DFT results

Compound	Symmetry	Theory	Result
CrB-type niobium monoboride	-	PET-MAD-S 1.6 (machine-learned potential)	conventional cell volume 91.81 Å³; number of formula units Z 4; volume per atom 11.48 Å³
Ga4NP2Sb	P3m1	DFT (r2SCAN)	unit cell volume (8 atoms) 159.0 Å³